Computed values

According to Boltzmann equation in the hybrid HSE06, with Al's mass set to 69.7, ordered CuGa0.5Al0.5S2 (I-4) (temperature: 300, mass of: Al, mass: 69.7) has an average lattice thermal conductivity at 300 K from the Boltzmann transport equation (HSE06, mass of one element changed) of 8.81 W/mK, a lattice thermal conductivity along the most conductive direction at 300 K from the Boltzmann transport equation (HSE06, atomic mass of one element changed) of 9.41 W/mK, a smallest principal value of the HSE06 BTE lattice thermal conductivity tensor at 300 K with the mass of one element artificially altered of 8.51 W/mK, a HSE06 BTE anisotropy factor of κ_lat (max/min over directions) at T = 300 K with the mass of one atomic species changed of 1.11, an isotopically pure κ_lat at 300 K (orientational average, phonon BTE, HSE06, mass substitution on one element) of 8.85 W/mK and an average fractional linewidth Γ/ω at T = 300 K from the HSE06 phonon BTE with a fictitious mass for one atomic species of 3.34 %.
According to Boltzmann equation in the hybrid HSE06, with Zn's mass set to 9, chalcopyrite ZnSiAs2 (I-42d) (temperature: 300, grain: 20, mass of: Zn, mass: 9.0) has an average lattice thermal conductivity at 300 K from the Boltzmann transport equation (HSE06, mass of one element changed) of 59.98 W/mK, a lattice thermal conductivity along the most conductive direction at 300 K from the Boltzmann transport equation (HSE06, atomic mass of one element changed) of 64.65 W/mK, a smallest principal value of the HSE06 BTE lattice thermal conductivity tensor at 300 K with the mass of one element artificially altered of 57.64 W/mK, a HSE06 BTE anisotropy factor of κ_lat (max/min over directions) at T = 300 K with the mass of one atomic species changed of 1.12, an isotopically pure κ_lat at 300 K (orientational average, phonon BTE, HSE06, mass substitution on one element) of 60.68 W/mK and an average fractional linewidth Γ/ω at T = 300 K from the HSE06 phonon BTE with a fictitious mass for one atomic species of 0.28 %.
According to Boltzmann equation in the hybrid HSE06, with Li's mass set to 60, LiGe2N3 (Cmc2_1) (temperature: 300, mass of: Li, mass: 60.0) has an average lattice thermal conductivity at 300 K from the Boltzmann transport equation (HSE06, mass of one element changed) of 24.20 W/mK, a lattice thermal conductivity along the most conductive direction at 300 K from the Boltzmann transport equation (HSE06, atomic mass of one element changed) of 28.70 W/mK, a smallest principal value of the HSE06 BTE lattice thermal conductivity tensor at 300 K with the mass of one element artificially altered of 20.00 W/mK, a HSE06 BTE anisotropy factor of κ_lat (max/min over directions) at T = 300 K with the mass of one atomic species changed of 1.44, an isotopically pure κ_lat at 300 K (orientational average, phonon BTE, HSE06, mass substitution on one element) of 25.94 W/mK and an average fractional linewidth Γ/ω at T = 300 K from the HSE06 phonon BTE with a fictitious mass for one atomic species of 0.77 %.